First-principles data

Ba5Si3F (I4/mcm) by r²SCAN -> elastic constant (C11) 55.9 GPa, elastic constant (C12) 18.8 GPa, elastic constant (C13) 19.9 GPa, elastic constant (C33) 46.5 GPa, elastic constant (C44) 21.6 GPa, elastic constant (C66) 13.4 GPa
ordered In₀.₅Al₀.₅Sn (P4/mmm) by r²SCAN (remark: metallic, and in good metals electrons carry most of the heat) -> bulk over shear modulus 6.93, longitudinal sound speed 2.95 km/s, transverse sound speed 1.02 km/s, mean sound speed 1.17 km/s, Debye temperature 119 K, minimum lattice thermal conductivity 0.33 W/(m K)
K₃CeHo₂S₆ (C2/m) by r²SCAN+rVV10 (remark: 4f levels left out) -> energy above hull 6 meV/atom, density 4.14 g/cm³, net moment without the 4f moments of Ho 1 μB per formula unit
TlAgSe (Pnma) by r²SCAN -> bulk modulus 45 GPa
AlVO₄ (I-4), positive charge carriers (holes) by HSE06+SOC -> Seebeck coefficient at 300 K (doping 1e+18 per cm³) 774 μV/K, Seebeck coefficient at 300 K (doping 1e+19 per cm³) 576 μV/K, Seebeck coefficient at 300 K (doping 1e+20 per cm³) 377 μV/K, Seebeck coefficient at 300 K (doping 1e+21 per cm³) 179 μV/K
K₅NbO₅ (C2/c) by HSE06 -> computed least direct gap 4.20 eV, computed band gap with spin-orbit coupling 4.18 eV
C3H3InO6 (P63) by r²SCAN+rVV10 -> mean Bader basin volume (In) 12.1 Å³, mean Bader basin volume (H) 5.4 Å³, mean Bader basin volume (C) 6.3 Å³, mean Bader basin volume (O) 16.2 Å³
Mg₂HgSe₃ (Cmc2₁), neutral V_Se by r²SCAN+rVV10 -> change of the net moment by a vacancy 0.00 μB
NiNbAl₂ (P4/mmm) by PET-OMAD-S (machine-learned potential) -> shear modulus (Hill average) 78.40 GPa, Young's modulus (Hill average) 201.2 GPa, elastic constant C11 237.2 GPa, elastic constant C12 107.4 GPa, elastic constant C13 114.3 GPa, elastic constant C33 243.6 GPa
bcc Mo (110)/cubic LuPd (110) by r²SCAN+rVV10 -> work of separation 3.31 J/m², shortest distance across 2.64 Å, contact potential 1.11 eV
MgZn3F8 (Cm), holes by HSE06+SOC -> Seebeck coefficient at 900 K (doping 1e+18 per cm³) 796 μV/K, Seebeck coefficient at 900 K (doping 1e+19 per cm³) 598 μV/K, Seebeck coefficient at 900 K (doping 1e+20 per cm³) 399 μV/K, Seebeck coefficient at 900 K (doping 1e+21 per cm³) 203 μV/K
SrMgCoGa₂ (P4/mmm), no spin by r²SCAN (remark: doubtful: it includes the strain energy of another functional's geometry) -> energy relative to the ferromagnetic start 105.2 meV per Co atom
ordered SrAu₂In₁.₅Al₀.₅ (P-4m2) by r²SCAN -> reflectance (450 nm) 63 %, reflectance (550 nm) 71 %, reflectance (633 nm) 69 %, reflectance (650 nm) 68 %
Sr3Ga2Sn4 (C2/m) by r²SCAN -> elastic constant (C44) 22.8 GPa, elastic constant (C55) 21.8 GPa, elastic constant (C66) 31.4 GPa, elastic constant (C15) 3.8 GPa, elastic constant (C25) -5.9 GPa, elastic constant (C35) -5.5 GPa
Ba₂NiPd₃Sb₄ (P-4m2) by r²SCAN -> absorption of a small sphere in water (400 to 700 nm) 25 μm²/μm³, absorption of a small sphere in water (700 to 1350 nm) 8.6 μm²/μm³
SrRhF₆ (R-3) by r²SCAN -> energy above hull 0.0 meV/atom, cohesive energy 4.28 eV/atom, density 4.96 g/cm³